Computed values

## Na3Pr2TmSe6 (C2/m)
r2SCAN+rVV10 results
volume of the conventional unit cell (24 atoms): 632.4 Å³